Simulation summary

GGA-PBEsol run on Cs2MgI3Br (space group Immm, #71) finished: heat of formation = -1.61 eV/atom
r²SCAN run on TmCuW2O8 (space group P2/c, #13), T = 300 K finished: κ-weighted median phonon group velocity for transport along the most conductive direction = 1.5 km s⁻¹, median heat-carrier lifetime in the most thermally conductive direction = 2.4 ps
r2SCAN+rVV10 run on GaAsSe (space group Pnma) finished: K0 = 24 GPa
PET-OMat-S (machine-learned potential) run on Cd5HgTe6 (space group P31m) finished: K0 = 32 GPa